Q: What does HSE06 hybrid DFT give for the nitrogen-vacancy pair (N_Se–V_Se) in sphalerite zinc(II) selenide?
A: The transition level above valence band (+1/-1) is 1.69 eV and the transition level below conduction band (+1/-1) is 0.72 eV.

Q: What does r2SCAN meta-GGA give for Sc5MgOs4 (space group R-3m)?
A: The volume is 17.2 Å³/atom.

Q: What does DD-RSH-CAM give for In2SiS3 (space group P-1, no. 2)?
A: The calculated band gap by DD-RSH-CAM is 2.02 eV.

Task: estimate the DFT (PBEsol) result for AlBN2 (space group P3m1, no. 156) (biaxially strained by +1% in the (0001) plane).
Answer: lowest optical phonon at the zone centre (negative if imaginary) 301.7 cm⁻¹, mean lattice thermal conductivity at 300 K 18.89 W/(m K), lattice thermal conductivity across the c axis at 300 K 13.87 W/(m K), lattice thermal conductivity along the c axis at 300 K 28.94 W/(m K) and mean lattice thermal conductivity at 300 K with a single isotope of each element 19.01 W/(m K)

Q: What does r2SCAN+U give for zirconium tungsten oxide (ZrWO4) (space group I41/amd, no. 141)?
A: The energy above hull is 42 meV/atom and the density is 8.87 g/cm³.

Q: What does r2SCAN+rVV10 give for amorphous Zr0.61Sr0.39O1.61 (remark: a learned potential made the glass)?
A: The Cahill-Pohl minimum thermal conductivity at 300 K is 0.85 W/(m K), the Cahill-Pohl minimum thermal conductivity at high temperature is 0.94 W/(m K), the longitudinal speed of sound is 5.13 km/s and the transverse speed of sound is 2.57 km/s.

Task: estimate the r2SCAN meta-GGA result for intermetallic MgZrIr2 (space group P4/mmm, no. 123).
Answer: formation energy -0.80 eV/atom

Q: What does PBEsol+DMFT at 600 K with no U on the anions, paramagnetic, at long wavelengths give for praseodymium iron oxide (PrFeO4) (space group Cmc21, no. 36) (double counting: following, bands: pbesol, kelvin: 600, wavelength: 633)?
A: The long-wave refractive index by DMFT is 3.70.

Task: estimate the r2SCAN meta-GGA result for LaBiO2S (space group P21/m, no. 11).
Answer: shear modulus 28.0 GPa, Young's modulus 74.5 GPa, Poisson ratio 0.33, density 6.72 g/cm³, hydrostatic bulk modulus 73.1 GPa and universal anisotropy index 1.4

Task: estimate the r2SCAN+rVV10 result for RbSb2S4 (space group P-1).
Answer: hole mass (at 22° from a) 0.80 m_e, hole mass (at 19° from [011]) 0.99 m_e and hole mass (at 7° from [1−11]) 2.9 m_e

Task: estimate the r2SCAN meta-GGA result for ZnIrSbO6 (space group P42nm, no. 102).
Answer: nearest neighbours (Ir–O) 1.93 Å, nearest neighbours (Sb–O) 1.99 Å and nearest neighbours (Zn–O) 2.03 Å

Task: estimate the r2SCAN+rVV10 result for RbGeICl2 (space group Cm, no. 8).
Answer: formation energy -1.30 eV/atom

Task: estimate the HSE06+D3(BJ) result for BiSF (space group Pnma, no. 62).
Answer: calculated smallest direct gap 2.832 eV

Task: estimate the r2SCAN meta-GGA result for the intermetallic YbPt3(111) surface (space group Pm-3m, no. 221) (4.7 Å thick layer).
Answer: work function 3.91 eV

Q: What does r2SCAN with HSE06 band edges give for chlorine at the oxygen position in NaVO2F2 (space group P21, no. 4) (2a site at (0.22, 0.04, 0.56)) (remark: further charges may be stable)?
A: The zero phonon line (hole capture at charge 0) is 2.56 eV, the relaxation energy (hole capture at charge 0) is 0.83 eV, the mean phonon energy (hole capture at charge 0) is 78 meV, the lower bound on the Huang Rhys factor (hole capture at charge 0) is 10.6 and the emission peak if radiative (hole capture at charge 0) is 1.73 eV.

Q: What does r2SCAN+U give for V2O3 (vanadium trioxide) (space group P-1, no. 2) (at T = 300 K)?
A: The lattice thermal conductivity within one 100 nm grain (a) is 13 W/(m K), the lattice thermal conductivity within one 100 nm grain (b) is 8.2 W/(m K) and the lattice thermal conductivity within one 100 nm grain (c) is 7.8 W/(m K).

Task: estimate the r2SCAN meta-GGA result for La2Pd5Ga5 (space group Pmmm).
Answer: interband ε2 (0.5 eV) 106, interband ε2 (0.75 eV) 60, interband ε2 (1 eV) 26, interband ε2 (1.25 eV) 17, interband ε2 (1.5 eV) 14 and interband ε2 (2 eV) 12

Q: What does a dielectric-dependent hybrid+SOC give for LaSc0.75Lu0.25O3/LaScO3 on BaSnO3(001)?
A: The hole barrier from the first layer into the second is 0.190 eV, the calculated first layer's gap is 6.00 eV and the calculated second layer's gap is 6.04 eV.

Q: What does r2SCAN+rVV10 give for C10H8CdCl2I2N2 (space group P21/c)?
A: The electron density of states mass is 10 m_e, the effective density of conduction states at 300 K is 7.9e+20 per cm³, the distance to the next conduction band is 0.00 eV, the hole mass is 0.86 m_e, the hole density of states mass is 4.2 m_e and the effective density of valence states at 300 K is 2.1e+20 per cm³.

Q: What does r2SCAN meta-GGA give for cobalt scandium vanadium nitride (CoSc2VN4) (space group P1, no. 1)?
A: The calculated band gap is 0.00 eV.

Task: estimate the r2SCAN+rVV10 result for the 4H-aluminum nitride(21-30) surface (space group P63mc, no. 186).
Answer: surface energy 2.83 J/m2

Q: What does r2SCAN+rVV10 with HSE06 band edges give for P63/mmc Zr(10-11) on F-43m AlSb(110) (remark: this method failed a lab check: a barrier's change between two metals on one substrate)?
A: The electron barrier is 0.913 eV and the hole barrier is 0.641 eV.

Task: estimate the r2SCAN meta-GGA result for Ca2ZnAsN (space group P21/m, no. 11) (at T = 300 K).
Answer: frequency below which heat is carried (50%) 50 cm-1 and frequency below which heat is carried (90%) 151 cm-1

Task: estimate the rev-vdW-DF2 result for Ge3Ga2Se3Te3 (space group R3m, no. 160).
Answer: formation energy -0.24 eV/atom